| formula | symmetry | method | distance to the convex hull [meV/atom] | crystal binding energy relative to isolated atoms [eV/atom] | crystallographic density Dx [g/cm³] | ΔEf with SOC [eV/atom] |
|---|---|---|---|---|---|---|
| yttrium rhenium oxide (Y₃ReO₇) | C222₁ | r²SCAN | 24 | 6.83 | 6.48 | -3.209 |